Simulation summary

compound	space group	case	functional	remark	defect formation enthalpy with the Fermi energy at midgap [eV]
AgPO3	P21/c	interstitial Ag, in the growth that favours it most	r²SCAN with HSE06 band edges	further charges may be stable	1.27
NdB3O6	C2/c	Zr on Nd's site, in the growth that favours it most	r²SCAN with HSE06 band edges	-	1.31